Cs3CoBr5 (space group I4/mcm) was studied in r²SCAN+U+rVV10, where its formation energy per atom equals -1.64 eV/atom.

Within r²SCAN+U, ZnNi3O7 (space group R-3) is found to have a formation energy per atom of -0.89 eV/atom.